{"compound": "intermetallic ZrPt3Zn2", "space_group": "P-3m1", "method": "DFT (r2SCAN)", "maximum ρλ over the transport axes [×10⁻¹⁶ Ω m²]": 28.2}
{"compound": "scandium zirconium carbide (Sc5ZrC4)", "space_group": "C2/m", "method": "DFT (r2SCAN)", "remark": "metallic, and in good metals electrons carry most of the heat", "ratio of bulk modulus to shear modulus": 1.37, "longitudinal speed of sound [km/s]": 7.78, "vt [km/s]": 4.73, "mean sound velocity vm [km/s]": 5.22, "Debye temperature θD [K]": 621, "minimal lattice thermal conductivity (k_min) [W/m·K]": 1.5}
{"compound": "copper tantalum niobium sulfide (Cu6TaNbS8)", "space_group": "P-4m2", "system": "hole carriers", "method": "HSE06 + SOC", "peak τ-scaled power factor σS²/τ at 300 K [×10¹⁰ W/(m K² s)]": 16, "peak τ-scaled power factor σS²/τ at 600 K [×10¹⁰ W/(m K² s)]": 41, "peak τ-scaled power factor σS²/τ at 900 K [×10¹⁰ W/(m K² s)]": 54}
{"compound": "C14H14Br2O2Se", "space_group": "P-1", "method": "r2SCAN+rVV10", "2p-projected electron count per C site in the occupied bands": 2.8, "occupied C 2p band center relative to the valence band maximum [eV]": -4.87, "1s-projected electron count per H site in the occupied bands": 0.7, "occupied H 1s band center relative to the valence band maximum [eV]": -5.56, "2p-projected electron count per O site in the occupied bands": 4.2, "occupied O 2p band center relative to the valence band maximum [eV]": -4.38}
{"compound": "intermetallic CoNi3Al4", "space_group": "Pmmm", "system": "substitutional Au impurity at the Ni site (AuNi) (site 2 of 2), substituted fraction x = 1/12", "method": "DFT (r2SCAN)", "lattice constant b [Å]": 4.064, "lattice constant c [Å]": 8.145, "⟨dNN⟩ (dopant site, 8-fold coordination) [Å]": 2.601}
{"compound": "Ti5FeCo6", "space_group": "Immm", "method": "DFT (r2SCAN)", "plasma energy [eV]": 3.14, "Fermi-surface rms average of vF [×10⁵ m/s]": 3.17, "product of resistivity and mean free path [×10⁻¹⁶ Ω m²]": 17.2, "minimum unscreened plasma frequency [eV]": 2.90, "largest principal plasma frequency [eV]": 3.40, "ρ0λ along the best axis [×10⁻¹⁶ Ω m²]": 14.8}
{"compound": "CdSnSbP", "space_group": "I212121", "method": "HSE06 + SOC", "maximum hole effective mass over all directions [mₑ]": 0.40, "valence band DOS mass [mₑ]": 0.22, "valence-band effective DOS at 300 K [cm⁻³]": 2.6e+18}
{"compound": "intermetallic YNi3Be2", "space_group": "P6/mmm", "method": "DFT (r2SCAN)", "NN Ni–Be separation [Å]": 2.23, "NN Y–Be separation [Å]": 2.87}
{"compound": "HfNbC", "space_group": "P4/nmm", "system": "no spin", "method": "DFT (r2SCAN)", "enthalpy of formation [eV per atom]": -0.68}
{"compound": "Cs6Li5AlAs2Te2Se2", "space_group": "Pma2", "method": "r2SCAN+rVV10", "theoretical density [g cm⁻³]": 4.34, "energy relative to competing phases [meV/atom]": 14, "E_coh [eV per atom]": 2.98}
{"compound": "Y2CF2", "space_group": "P-3m1", "method": "DFT (r2SCAN)", "calculated minimum direct energy gap [eV]": 1.593}
{"compound": "La2AgAu4Si3", "space_group": "P-4m2", "method": "DFT (r2SCAN)", "absorptive part of the interband relative permittivity at 0.5 eV": 57, "absorptive part of the interband relative permittivity at 0.75 eV": 40, "absorptive part of the interband relative permittivity at 1 eV": 28, "absorptive part of the interband relative permittivity at 1.25 eV": 20, "absorptive part of the interband relative permittivity at 1.5 eV": 17, "absorptive part of the interband relative permittivity at 2 eV": 20}